Simulation summary

| Formula | Symmetry | Theory | Isochoric heat capacity (50 K) [J/(mol K)] | Isochoric heat capacity (100 K) [J/(mol K)] | Isochoric heat capacity (200 K) [J/(mol K)] | Isochoric heat capacity (298 K) [J/(mol K)] | Isochoric heat capacity (600 K) [J/(mol K)] | Isochoric heat capacity (1000 K) [J/(mol K)] |
|---|---|---|---|---|---|---|---|---|
| monoclinic Nb2Mg3O8 | C2/m, #12 | r2SCAN meta-GGA | 22 | 83 | 185 | 238 | 296 | 313 |
| pyrochlore Ru2Ca2O7 | - | r2SCAN meta-GGA | 25 | 85 | 170 | 213 | 256 | 267 |
| monoclinic Ti2Ga2O7 | P21/c, #14 | r2SCAN meta-GGA | 32 | 82 | 157 | 200 | 250 | 265 |
| PuPO4 | P21/c | r2SCAN meta-GGA | 21.0 | 48.0 | 81.0 | 101.4 | 130.8 | 142.2 |